[r²SCAN] La2CP (P1): volume of the unit cell (32 atoms) = 727.0 Å³
[GFN1-xTB (tight binding)] WNbZrSnS₈ (P1̄): volume of the unit cell = 234.5 Å³, number of formula units Z = 1
[r²SCAN] Mn₅Fe₂ (C2/c): volume of the unit cell = 372.7 Å³, number of atoms in the cell = 28, volume per atom = 13.31 Å³
[r²SCAN] AlHfTe (P4/nmm): volume of the unit cell = 131.4 Å³, number of formula units Z = 2
[LDA] ZrW₂Se₈ (P3̄m1): volume of the unit cell (11 atoms) = 295.2 Å³
[SevenNet-0 (machine-learned potential)] Nb₄CP₃ (Pmmm): volume of the unit cell = 121.1 Å³, number of formula units Z = 1, volume per atom = 15.14 Å³
[GGA-PBEsol] Cu2SnS3 (Imm2): volume of the unit cell = 234.3 Å³, number of formula units Z = 2
[r2SCAN+rVV10] Cu₂Mo₂Te₅ (P3̄m1): volume of the unit cell = 214.7 Å³, number of atoms in the cell = 9, volume per atom = 23.86 Å³
[r²SCAN] TiAg2In (P2/m): volume of the unit cell = 73.53 Å³, number of formula units Z = 1, volume per atom = 18.38 Å³
[GGA-PBEsol] SnGeO₄ (P2₁/c): volume of the unit cell = 128.8 Å³, number of atoms in the cell = 12
[rigid-ion Morse (force field)] CaZnO₂ (I4₁/amd): volume of the unit cell (16 atoms) = 185.2 Å³
[GGA-PBEsol] PbSiS3 (R3c): volume of the unit cell (hexagonal axes, 30 atoms) = 802.2 Å³, volume per atom = 26.74 Å³